DFT results

r2SCAN gives Ba2CaZn3Ge4 (P-4m2) a volume of the unit cell of 238.1 Å³ and a number of atoms in the cell of 10. LDA predicts that rutile-type silica has a unit cell volume (6 atoms) of 45.94 Å³ and a volume per atom of 7.657 Å³. r2SCAN predicts that the titanium vanadium carbide Ti5VC3 (C2/m) has a volume of the unit cell (Z = 4) of 460.1 Å³. PBEsol predicts that Rh2CoPtAl4 (R-3m) has a unit cell volume (hexagonal axes, 24 atoms) of 312.4 Å³. optB86b-vdW gives the Y-In-Sn compound Y2InSn3 (Amm2) a unit cell volume of 308.0 Å³, a number of atoms in the cell of 12 and a volume per atom of 25.67 Å³. r2SCAN+D3(BJ) predicts that MoSeTe (Pm) has a volume of the conventional unit cell (6 atoms) of 140.2 Å³ and a volume per atom of 23.37 Å³. r2SCAN gives the Y-Mn-Al compound YMn8Al4 (I-4m2) a volume of the unit cell (Z = 2) of 411.3 Å³. HSE06+D3 gives CaSi2B2O8 (Pnma) a unit cell volume of 535.1 Å³, a number of formula units Z of 4 and a volume per atom of 10.29 Å³.